| Compound | Space group | Method | Magnetic moment per formula unit [μB] |
|---|---|---|---|
| Rb₂LiGaF₆ | P-6m2, No. 187 | r²SCAN | 0.00 |
| MgAuIn | F-43m | GGA-PBE | 0.00 |